Computed values

r2SCAN predicts that chalcopyrite InAgSe$_{2}$ (-1.5% uniaxial strain along [110]) has a strain energy E$_{s}$ of 0.789 meV atom⁻¹ and a uniaxial stress (tension positive) of -0.598 GPa.
r2SCAN gives GaZn$_{6}$Au$_{6}$ (P6/mmm) a ratio of absorption cross-section to particle volume for a small sphere suspended in water at wavelengths of 400 to 700 nm of 12 μm²/μm³ and a ratio of absorption cross-section to particle volume for a small sphere suspended in water at wavelengths of 700 to 1350 nm of 2.2 μm²/μm³.
r2SCAN gives Sc12Mn5C15 (P-62m) a closest C–C contact distance of 1.33 Å, a first-neighbor distance r(Mn–C) of 1.76 Å and a first-neighbor distance r(Sc–C) of 2.18 Å.
r2SCAN gives GaMg$_{2}$Y$_{3}$ (P$\bar{3}$m1) an Y 4d partial density of states at the Fermi level per eV per Y atom of 1.25, a Ga 4s partial density of states at the Fermi level per eV per Ga atom of 0.020 and a Ga 4p partial density of states at the Fermi level per eV per Ga atom of 0.31.
HSE06 + SOC gives the Ga$_{0.25}$Al$_{0.75}$N/GaN interface grown on AlN(0001) a conduction-band offset (GaN minus Ga0.25Al0.75N) of -0.947 eV, a calculated band gap E$_{g}$ of Ga0.25Al0.75N of 5.042 eV and a calculated band gap E$_{g}$ of GaN of 3.325 eV.
r2SCAN predicts that V2RuPt (C2/m) (remark: metallic, and in good metals electrons carry most of the heat) has a B/G of 2.28, a longitudinal sound velocity v$_{L}$ of 5.62 km/s, a transverse sound velocity of 2.96 km/s, a Debye-averaged speed of sound of 3.30 km/s, a θ$_{D}$ of 411 K and a minimum lattice thermal conductivity of 1.1 W m⁻¹ K⁻¹.
GAM predicts that Ni$_{3}$ZrB (Pm$\bar{3}$m) has a Poisson's ratio (Voigt–Reuss–Hill average) of 0.345, a longitudinal sound velocity v$_{l}$ (polycrystalline) of 5.993 km/s, a transverse sound velocity v$_{t}$ of the polycrystalline aggregate of 2.913 km/s and a Θ$_{D}$ (elastic) of 425.4 K.
r2SCAN gives AgTa$_{3}$Si (P2$_{1}$/m) a volume per atom of 17 A^3/atom.